Calculations on Y2MnCrO6 in P2_1/c (at 600 K) with r2SCAN+U yield a lattice thermal conductivity along the a axis of 3.7 W/mK, a κL,b of 4.0 W/mK and a κL along c of 3.9 W/mK.